formula & symmetry & theory & result \\
\hline
LiPaNpO6 & P-31c & r2SCAN & largest sphere-integrated spin magnetic moment 1.02 μB \\
Mg$_{14}$CoSn & P$\bar{6}$m2, hexagonal & r2SCAN & largest sphere-integrated spin magnetic moment 1.85 μB \\
LaGdOs$_{2}$P$_{2}$O$_{2}$ & P4mm, tetragonal & r2SCAN & largest sphere-integrated spin magnetic moment 6.85 μB \\
SrCaYRuO$_{6}$ & Pc, monoclinic & r2SCAN & largest sphere-integrated spin magnetic moment 1.60 μB; stabilization energy of the best altermagnetic state over the best competing magnetic state -0.3 meV per magnetic atom \\
MgCo$_{5}$MnO$_{12}$ & P1, triclinic & r2SCAN+U+rVV10 & largest sphere-integrated spin magnetic moment 2.59 μB \\
K$_{2}$PdF$_{5}$ & P4/mmm, tetragonal & r2SCAN & largest sphere-integrated spin magnetic moment 0.41 μB \\
Ca$_{3}$ReO$_{6}$ & P2$_{1}$/c, monoclinic & r2SCAN & largest sphere-integrated spin magnetic moment 0.41 μB; stabilization energy of the best altermagnetic state over the best competing magnetic state -15 meV per magnetic atom \\
TaMnAl & R$\bar{3}$m, rhombohedral & r2SCAN & largest sphere-integrated spin magnetic moment 2.81 μB; stabilization energy of the best altermagnetic state over the best competing magnetic state -19 meV per magnetic atom \\
Fe4Rh5Ir4 & I4/m & r2SCAN & largest sphere-integrated spin magnetic moment 3.27 μB; stabilization energy of the best altermagnetic state over the best competing magnetic state -37 meV per magnetic atom \\
Ta$_{2}$Cr$_{4}$Si$_{5}$ & Ibam, orthorhombic & r2SCAN & largest sphere-integrated spin magnetic moment 1.65 μB \\
PuCu2Si2 & I4/mmm & r2SCAN & largest sphere-integrated spin magnetic moment 4.84 μB \\
AgV4Se8 & C2/m & r2SCAN & largest sphere-integrated spin magnetic moment 1.48 μB \\
Y & Fmm2, orthorhombic & r2SCAN & largest sphere-integrated spin magnetic moment 0.25 μB \\
CsPuHBr$_{6}$ & P1, triclinic & r2SCAN+U & largest sphere-integrated spin magnetic moment 4.00 μB \\
K$_{4}$Mn$_{3}$F$_{10}$ & I4/mmm, tetragonal & r2SCAN+U & largest sphere-integrated spin magnetic moment 4.23 μB \\
Zr3VRu4 & P4/mmm & r2SCAN & largest sphere-integrated spin magnetic moment 1.10 μB \\
Zr$_{2}$V$_{4}$Fe$_{3}$C$_{3}$ & C2/c, monoclinic & r2SCAN & largest sphere-integrated spin magnetic moment 2.66 μB; stabilization energy of the best altermagnetic state over the best competing magnetic state -252 meV per magnetic atom \\
Fe2HfF8 & I-42m & r2SCAN+U & largest sphere-integrated spin magnetic moment 3.46 μB; average spin splitting in the highest 1 eV of occupied states 0.001 eV; mean spin splitting ⟨ΔE$_{s}$⟩ of the empty bands (lowest 1 eV) 0.036 eV; stabilization energy of the best altermagnetic state over the best competing magnetic state -0.1 meV per magnetic atom \\
AgMgPt2O6 & Cmmm & r2SCAN & largest sphere-integrated spin magnetic moment 0.38 μB \\
NbVO4 & P2/c & r2SCAN+U & largest sphere-integrated spin magnetic moment 1.51 μB \\
SrFeF5 & P21/c & r2SCAN+U & largest sphere-integrated spin magnetic moment 4.06 μB; stabilization energy of the best altermagnetic state over the best competing magnetic state -14 meV per magnetic atom \\
Zr2FeIr & P4/mmm & r2SCAN & largest sphere-integrated spin magnetic moment 1.90 μB \\
ScTi$_{5}$ & C2/c, monoclinic & r2SCAN & largest sphere-integrated spin magnetic moment 0.44 μB \\
SrCaCuO$_{3}$ & Imm2, orthorhombic & r2SCAN+U & largest sphere-integrated spin magnetic moment 0.54 μB \\